Computed values

At the TASK level, Cs₂CdCl₃I (I4mm, #107) (remark: doubtful) shows a hole effective mass (harmonic mean over directions) of 2.641 m_e.

At the rVV10 level, C₂H₉N₁₁O₈ (C2/c, #15) (1.5 GPa) (remark: doubtful: two programs disagree under rVV10) shows a hole effective mass (harmonic mean over directions) of 4.339 m_e.

At the HISS+SOC level, Ba₂Sr₂AgAuO₄F₂ (C2/m, #12) (m/n superlattice, m = 4, n = 4) shows a hole effective mass (harmonic mean over directions) of 7.603 m_e.

At the r²SCAN level, Na₆B₂AsP₃ (R3, #146) shows a hole effective mass (harmonic mean over directions) of 0.759 m_e.

At the TASK level, NaCuHgHfSSe₃ (P1, #1) shows a hole effective mass (harmonic mean over directions) of 1.715 m_e.

At the mBJ level, Hg2Mg3ZnS4Se2 (Pm) shows a hole effective mass (harmonic mean over directions) of 0.480 m_e.

According to LDA, magnesium mercury selenide (Mg₃Hg₂Se₅) (I-4m2, #119) (+0.75% (001) biaxial strain) has a hole effective mass (harmonic mean over directions) of 0.290 m_e.

At the r²SCAN level, NaScGeBr3Cl3 (P1) shows a hole effective mass (harmonic mean over directions) of 1.313 m_e.

At the r²SCAN+D3(BJ) level, rutile titanium dioxide shows a hole effective mass (harmonic mean over directions) of 2.466 m_e. As measured, TiO2 (anatase, I41/amd) has a hole mass of 0.8 m_e (298 K).

According to mBJ, Al₂PAs (Pmn2₁, #31) (-1.2% [010] uniaxial strain) has a hole effective mass (harmonic mean over directions) of 0.465 m_e.

At the r²SCAN level, cesium silver zinc selenide (CsAgZnSe₂) (Cmme, #67) (remark: doubtful) shows a hole effective mass (harmonic mean over directions) of 0.933 m_e.

At the PBEsol+U level, barium titanium tin oxide (BaTiSn₂O₆) (P4mm, #99) (remark: doubtful) shows a hole effective mass (harmonic mean over directions) of 0.812 m_e.

At the GGA-PBEsol level, MgGa₂S₂Te₂ (C2, #5) shows a hole effective mass (harmonic mean over directions) of 0.293 m_e, a GH of 18.45 GPa, a polycrystalline Young's modulus (Hill) of 47.15 GPa, a Hill-averaged Poisson ratio of 0.278 and a longitudinal sound velocity vl (polycrystalline) of 3.721 km s⁻¹.

According to HLE16, LiCuZnHfS₄ (P222, #16) (-1% [010] uniaxial strain) has a hole effective mass (harmonic mean over directions) of 2.240 m_e.

At the SCAN level, GaAl₂PAs₂ (I-4m2, #119) shows a hole effective mass (harmonic mean over directions) of 0.254 m_e.

According to r²SCAN+D4, Ba₃CaSbTe₂Cl (Immm, #71) has a hole effective mass (harmonic mean over directions) of 0.405 m_e.

According to GGA-PBEsol, ScCu2GaO4 (P-3m1) (remark: doubtful) has a hole effective mass (harmonic mean over directions) of 1.372 m_e.

According to r²SCAN+D3(BJ), barium strontium bromide (Ba₂SrBr₆) (P-62m, #189) has a hole effective mass (harmonic mean over directions) of 1.069 m_e.

At the mTASK level, double perovskite NaLa₂TaO₆ (+2.4% (100) biaxial strain) (remark: doubtful) shows a hole effective mass (harmonic mean over directions) of 3.572 m_e.

At the GGA-PBEsol level, Ag₂H₆As₂IBr (Pm, #6) (remark: doubtful) shows a hole effective mass (harmonic mean over directions) of 1.190 m_e.

According to GGA-PBEsol, cadmium mercury sulfide (Cd₃Hg₂S₅) (Imm2, #44) (+0.75% (001) biaxial strain) (remark: doubtful: the gap is so narrow that the bands may be inverted) has a hole effective mass (harmonic mean over directions) of 0.123 m_e.

According to LAK, SnPbBiSbO₄Cl₂ (Cm, #8) (m/n superlattice, m = 2, n = 2) (remark: doubtful) has a hole effective mass (harmonic mean over directions) of 1.604 m_e.

According to r²SCAN+rVV10, scandium tin oxide (Sc₂SnO₅) (Cmc2₁, #36) has a hole effective mass (harmonic mean over directions) of 4.978 m_e.

According to r²SCAN+rVV10, Cd3HgMn2Te6 (P3m1) (remark: not the ground state) has a hole effective mass (harmonic mean over directions) of 0.198 m_e and a max. atomic spin moment ms of 4.571 μ_B.